First-principles data

At the HSE06 level, Ba3Hf2S7 [I4/mmm] (+2.4% shear strain between [110] and [001]) shows a mean distance to the nearest neighbour of 2.672 Å, a shortest distance from Ba to its first shell of neighbours of 3.108 Å and a longest distance from Ba to its first shell of neighbours of 3.544 Å.
According to HSE06, CsTlCu$_2$Cl$_4$ (010) [I222] (4.0 Å slab) has a mean distance to the nearest neighbour of 2.396 Å, a distance between the film's outermost nuclei of 2.445 Å and a shortest distance between two atoms of 2.112 Å.
At the r2SCAN level, the (0001) surface of Sr3RhN3 [P63/m] (13.1 Å film) shows a mean distance to the nearest neighbour of 2.200 Å, a distance between the film's outermost nuclei of 10.53 Å and a shortest distance between two atoms of 1.867 Å.
According to r2SCAN, LaFeC$_2$ [Cc] (constrained to the CeFeC$_2$ lattice) has a mean distance to the nearest neighbour of 1.834 Å and a mean distance from the La site to its 14 nearest neighbours of 2.824 Å.
According to PBEsol, Co$_4$Ni$_5$Pt [Amm2] (+3.6% shear deformation between [100] and [001]) has a mean distance to the nearest neighbour of 2.424 Å, a shortest distance from Pt to its first shell of neighbours of 2.479 Å and a longest distance from Pt to its first shell of neighbours of 2.633 Å.
According to HSE06, B1 gallium nitride (-3% (111) biaxial strain, out-of-plane dimension fixed) has a mean distance to the nearest neighbour of 2.063 Å, a shortest distance from Ga to its first shell of neighbours of 2.063 Å and a longest distance from Ga to its first shell of neighbours of 2.063 Å.
According to HSE06+D3, H$_6$SeSBr$_2$ [R3m] (+1% (0001) biaxial strain, out-of-plane dimension fixed) has a mean distance to the nearest neighbour of 1.610 Å, a shortest distance from Br to its first shell of neighbours of 2.232 Å and a longest distance from Br to its first shell of neighbours of 2.277 Å.
At the PBEsol level, a (100) film of SrPdZnSn2 (about 9 Å thick (on the ordered crystal's own axes), with Ni for the outermost Pd) shows a mean distance to the nearest neighbour of 2.729 Å, a height between the outermost atoms of 7.086 Å and a distance from a replaced site to the nearest atom of the rest of the film of 2.458 Å.
At the PBEsol level, CoCuAl$_3$ (11-20) [R3m] (4.1 Å slab) shows a mean distance to the nearest neighbour of 2.469 Å, a distance between the film's outermost nuclei of 2.954 Å and a shortest distance between two atoms of 2.164 Å.
At the r2SCAN+D3(BJ) level, copper metasilicate [Pmma] (-2.4% (001) biaxial strain, out-of-plane dimension fixed) (remark: not the ground state) shows a mean distance to the nearest neighbour of 1.677 Å, a shortest distance from Si to its first shell of neighbours of 1.611 Å and a longest distance from Si to its first shell of neighbours of 1.651 Å.
According to PBEsol, Hf$_8$V [I4/mmm] (constrained to the Nb$_8$V lattice) has a mean distance to the nearest neighbour of 2.752 Å and a mean distance from the Hf site to its first shell of neighbours of 2.926 Å.
According to r2SCAN, Cu$_3$Pt [R-3m] (constrained to the Cu$_3$Ni lattice) has a mean distance to the nearest neighbour of 2.439 Å and a mean distance from the Pt site to its 8 nearest neighbours of 2.439 Å.
According to r2SCAN, YbRuIn$_2$ [Cmcm] (constrained to the YbNiIn$_2$ lattice) has a mean distance to the nearest neighbour of 2.754 Å and a mean distance from the Ru site to its 9 nearest neighbours of 2.822 Å.
At the HSE06 level, Hg3MgS4 [Amm2] (+2.4% shear strain between [001] and [010]) shows a mean distance to the nearest neighbour of 2.513 Å, a shortest distance from Hg to its first shell of neighbours of 2.550 Å and a longest distance from Hg to its first shell of neighbours of 2.573 Å.
According to r2SCAN, LaPdSn$_2$ (100) [Cmcm] (6.7 Å slab) has a mean distance to the nearest neighbour of 2.793 Å, a distance between the film's outermost nuclei of 5.159 Å and a shortest distance between two atoms of 2.601 Å.
At the HSE06 level, Rb$_2$CdZn$_2$O$_4$ (110) [C2/m] (9.8 Å slab) (remark: doubtful: the cells may differ in a second way, such as a distortion that only some of them made, so their differences needn't come from the stated change) shows a mean distance to the nearest neighbour of 2.122 Å.